Computed values

r2SCAN+U gives Ba2CuOsO6 (space group I4/mmm) an absolute value of eQV_zz/h at the copper nucleus of 100 MHz and a frequency of the uppermost Cu NQR line of 50.2 MHz.
DFT (PBEsol) predicts that K2TlVSe4 (space group I-42m) (+1% [001] uniaxial strain) has a lowest optical phonon frequency at Γ (imaginary shown as negative) of 43.25 cm^-1.
r2SCAN + SOC predicts that C12H11ClN2O8 (space group C2/c) has a spin splitting ΔE_VB of 0.00 meV, a valence-band spin-splitting strength α_v of 0.00 eV Å, a conduction-band spin splitting of 0.00 meV and a linear spin-splitting coefficient of the conduction band of 0.00 eV Å.
r2SCAN meta-GGA predicts that Rh6PtAl (space group C2/m) has an imaginary part of the interband dielectric function at 0.5 eV of 196, an imaginary part of the interband dielectric function at 0.75 eV of 134, an imaginary part of the interband dielectric function at 1 eV of 102, an imaginary part of the interband dielectric function at 1.25 eV of 79, an imaginary part of the interband dielectric function at 1.5 eV of 57 and an imaginary part of the interband dielectric function at 2 eV of 31.
r2SCAN meta-GGA predicts that InNbTeO5(TeO3) (space group Pca21) has a conduction-band Fröhlich electron–phonon coupling constant of 4.12, an electron polaron binding energy of 207 meV, a hole polaron coupling constant (Froehlich alpha) of 5.60 and an averaged LO-phonon energy E_LO of 51 meV.
r2SCAN meta-GGA gives Pd3PtSi2 (space group I-42d) (remark: doubtful) an E_mix (ref. Pt2Si and Pd2Si, both I4/mmm) of -15.58 meV/atom.
DD-r2SCANH gives Cs2SmReN4 (space group P21/m) (remark: 4f levels left out) a difference between the lowest direct and fundamental band gaps (E_dir − E_g) in DD-r2SCANH of 0.14 eV.
r2SCAN+U gives γ-MnO(OH) (space group P21/c) (at T = 600 K) a cubic-to-harmonic force ratio in percent at classical thermal displacements of 24, a four-phonon percentage of the total scattering rate of heat-carrying phonons of 13 and a percentage of κ_lat carried by phonon coherences of 7.
r2SCAN meta-GGA predicts that Ag6Zn3Ga2 (space group P-1) has an average volume per atom of 16 Å^3/atom.
r2SCAN meta-GGA gives Ba2Pd6SbTe (space group C2/m) a shortest Pd–Sb bond length of 2.60 Å, a shortest Pd–Te bond length of 2.65 Å and a shortest Ba–Pd bond length of 3.27 Å.
HSE06 hybrid DFT predicts that Hf3Zr6Ti3Fe2Se4 (space group P31m) (under 6 GPa pressure) has a calculated E_g of 0.0 eV.
r2SCAN+rVV10 predicts that C5H5CuN3O6 (space group C2/c) has an n-type DOS effective mass of 28 m₀, an effective density of states for electrons at room temperature of 3.6e+21 cm^-3, an energy of the next same-spin conduction band above the lowest conduction band of 0.00 eV, a hole DOS mass m_dh of 19 m₀, an effective density of states at the valence band edge at room temperature of 2.1e+21 cm^-3 and a VB1–VB2 splitting in the spin channel of the VBM of 0.00 eV.
HSE06 hybrid DFT predicts that V on Si's site in amorphous Si2N2O (mean over sites) (remark: this method missed its lab check in oxides; a learned potential made the glass) has a vertical (Franck–Condon) -2 → -1 transition level above the VBM of 2.91 eV and a vertical trap depth below the conduction band edge for q = -2 → -1 of 1.78 eV.
PET-OMat-S+D3(BJ) (machine-learned potential) predicts that zincblende MgTe ([001] axis strained by -3.6%, remaining dimensions unchanged) has a ΔE vs. the undeformed cell of 5.512 meV/atom and a σ (uniaxial, tension positive) of -1.511 GPa.
r2SCAN meta-GGA predicts that a neutral oxygen monovacancy (VO) in orthorhombic CaTa2O6 (lattice site 8d, (x, y, z) = (0.02, 0.54, 0.27), μ_O at the O-rich limit) has an E_f (unrelaxed) of 6.62 eV and a change in total magnetization of 0.0 μ_B.
GW (G0W0 from r2SCAN) predicts that C9H5N (space group P-1) (under 0.5 GPa pressure) has a calculated E_g of 5.1 eV.